{"compound": "monoclinic CuInTeS", "space_group": "Cc, No. 9", "system": "temperature: 300", "method": "Boltzmann equation in r²SCAN", "average lattice thermal conductivity at 300 K from the Boltzmann transport equation with r2SCAN [W/(m·K)]": 5.90, "lattice thermal conductivity along the least conductive direction at 300 K (BTE, r2SCAN) [W/(m·K)]": 5.18, "κ_L anisotropy (max/min) at 300 K from the r²SCAN phonon BTE": 1.29, "average frequency-normalised phonon broadening at 300 K at the r2SCAN level [%]": 1.9, "relative coherence contribution to the lattice thermal conductivity at 300 K (r2SCAN) [%]": 1.13}